HoPS<sub>4</sub> (space group I4<sub>1</sub>/acd) by r²SCAN => mean force-constant self-term for Ho 101 N/m, mean force-constant self-term for P 400 N/m, mean force-constant self-term for S 156 N/m
Cs2Th(NO3)6 (space group P21/c) by r²SCAN => mean force-constant self-term for Cs 26 N/m, mean force-constant self-term for Th 323 N/m, mean force-constant self-term for N 948 N/m, mean force-constant self-term for O 385 N/m
KVO<sub>2</sub>(SeO<sub>4</sub>)·3H<sub>2</sub>O (space group P2<sub>1</sub>) by r²SCAN => mean force-constant self-term for K 29 N/m, mean force-constant self-term for V 662 N/m, mean force-constant self-term for H 264 N/m, mean force-constant self-term for Se 940 N/m, mean force-constant self-term for O 370 N/m
ZnInAlSe<sub>4</sub> (space group I-4) by r2SCAN+rVV10 => mean force-constant self-term for Zn 97 N/m, mean force-constant self-term for In 146 N/m, mean force-constant self-term for Al 174 N/m, mean force-constant self-term for Se 132 N/m
AgMg<sub>2</sub>InS<sub>4</sub> (space group I-42m) by r²SCAN => mean force-constant self-term for Ag 44 N/m, mean force-constant self-term for Mg 108 N/m, mean force-constant self-term for In 168 N/m, mean force-constant self-term for S 130 N/m
CrTa<sub>2</sub>F<sub>12</sub> (space group P-1) by r2SCAN+U+rVV10 => mean force-constant self-term for Cr 225 N/m, mean force-constant self-term for Ta 747 N/m, mean force-constant self-term for F 166 N/m
CrVS<sub>4</sub> (space group P-6m2) by r2SCAN+rVV10 => mean force-constant self-term for Cr 275 N/m, mean force-constant self-term for V 272 N/m, mean force-constant self-term for S 164 N/m
CoInF5 (space group C2/c) by r2SCAN+U => mean force-constant self-term for Co 222 N/m, mean force-constant self-term for In 311 N/m, mean force-constant self-term for F 121 N/m
Hf<sub>2</sub>AlN MAX phase by r²SCAN => mean force-constant self-term for Hf 250 N/m, mean force-constant self-term for Al 99 N/m, mean force-constant self-term for N 218 N/m
Y<sub>3</sub>Zn<sub>11</sub> (space group Immm) by r²SCAN => mean force-constant self-term for Y 98 N/m, mean force-constant self-term for Zn 83 N/m
Ca<sub>2</sub>MoN<sub>3</sub> (space group P-1) by r²SCAN => mean force-constant self-term for Ca 105 N/m, mean force-constant self-term for Mo 644 N/m, mean force-constant self-term for N 220 N/m
Al<sub>2</sub>Se<sub>3</sub> (space group Cc) by r2SCAN+rVV10 => mean force-constant self-term for Al 174 N/m, mean force-constant self-term for Se 139 N/m
Bi2MgZrO6 (space group R3) by r²SCAN => mean force-constant self-term for Bi 184 N/m, mean force-constant self-term for Mg 144 N/m, mean force-constant self-term for Zr 362 N/m, mean force-constant self-term for O 156 N/m
Gd<sub>2</sub>Ti<sub>4</sub>O<sub>11</sub> (space group C2/c) by r²SCAN => mean force-constant self-term for Gd 188 N/m, mean force-constant self-term for Ti 394 N/m, mean force-constant self-term for O 213 N/m
Tl<sub>2</sub>PtBr<sub>2</sub>Cl<sub>4</sub> (space group I4/mmm) by r2SCAN+rVV10 => mean force-constant self-term for Tl 17 N/m, mean force-constant self-term for Pt 408 N/m, mean force-constant self-term for Br 84 N/m, mean force-constant self-term for Cl 91 N/m
cubic barium iridium niobium oxide Ba2IrNbO6 (space group Fm-3m) by r²SCAN => mean force-constant self-term for Ba 116 N/m, mean force-constant self-term for Ir 492 N/m, mean force-constant self-term for Nb 449 N/m, mean force-constant self-term for O 198 N/m
HfTiS6 (space group Pm) by r2SCAN+rVV10 => mean force-constant self-term for Hf 257 N/m, mean force-constant self-term for Ti 196 N/m, mean force-constant self-term for S 157 N/m
SrY<sub>2</sub>Si<sub>3</sub>O<sub>10</sub> (space group P-1) by r²SCAN => mean force-constant self-term for Sr 118 N/m, mean force-constant self-term for Y 232 N/m, mean force-constant self-term for Si 741 N/m, mean force-constant self-term for O 301 N/m
YCuS2 (space group P212121) by r²SCAN => mean force-constant self-term for Y 132 N/m, mean force-constant self-term for Cu 39 N/m, mean force-constant self-term for S 117 N/m
Na<sub>3</sub>SmBr<sub>6</sub> (space group R-3) by r2SCAN+rVV10 => mean force-constant self-term for Na 31 N/m, mean force-constant self-term for Sm 138 N/m, mean force-constant self-term for Br 49 N/m
ZrMoO<sub>4</sub> (space group C2/m) by r2SCAN+U => mean force-constant self-term for Zr 304 N/m, mean force-constant self-term for Mo 402 N/m, mean force-constant self-term for O 202 N/m
KHoBeF<sub>6</sub> (space group P2<sub>1</sub>/m) by r²SCAN => mean force-constant self-term for K 34 N/m, mean force-constant self-term for Ho 298 N/m, mean force-constant self-term for Be 305 N/m, mean force-constant self-term for F 133 N/m
KSH (space group P2<sub>1</sub>/m) by r²SCAN => mean force-constant self-term for K 30 N/m, mean force-constant self-term for H 140 N/m, mean force-constant self-term for S 163 N/m
CaYAgSe3 (space group P21/m) by r2SCAN+rVV10 => mean force-constant self-term for Ag 75 N/m, mean force-constant self-term for Ca 52 N/m, mean force-constant self-term for Y 122 N/m, mean force-constant self-term for Se 93 N/m
hexagonal Mn3Ge (space group P63/mmc) by r²SCAN => mean force-constant self-term for Mn 111 N/m, mean force-constant self-term for Ge 125 N/m
CaPt3O6 (space group Cmmm) by r²SCAN => mean force-constant self-term for Ca 143 N/m, mean force-constant self-term for Pt 550 N/m, mean force-constant self-term for O 267 N/m
Co<sub>2</sub>GeO<sub>4</sub> (space group R-3m) by r2SCAN+U => mean force-constant self-term for Co 191 N/m, mean force-constant self-term for Ge 506 N/m, mean force-constant self-term for O 228 N/m
LiEu<sub>2</sub>(CN<sub>2</sub>)I<sub>3</sub> (space group Fd-3m) by r²SCAN => mean force-constant self-term for Li 20 N/m, mean force-constant self-term for Eu 70 N/m, mean force-constant self-term for C 840 N/m, mean force-constant self-term for N 463 N/m, mean force-constant self-term for I 43 N/m
Sr3AgF7 (space group Cmcm) by r²SCAN => mean force-constant self-term for Ag 69 N/m, mean force-constant self-term for Sr 129 N/m, mean force-constant self-term for F 70 N/m
GaZrSbO<sub>6</sub> (space group P4<sub>2</sub>nm) by r²SCAN => mean force-constant self-term for Ga 228 N/m, mean force-constant self-term for Zr 344 N/m, mean force-constant self-term for Sb 566 N/m, mean force-constant self-term for O 231 N/m
SmCrTeO<sub>6</sub> (space group P-31c) by r2SCAN+U => mean force-constant self-term for Sm 170 N/m, mean force-constant self-term for Cr 397 N/m, mean force-constant self-term for Te 750 N/m, mean force-constant self-term for O 235 N/m
Na<sub>2</sub>ZnGe<sub>2</sub>Se<sub>6</sub> (space group I4/mcm) by r2SCAN+rVV10 => mean force-constant self-term for Na 22 N/m, mean force-constant self-term for Zn 94 N/m, mean force-constant self-term for Ge 223 N/m, mean force-constant self-term for Se 116 N/m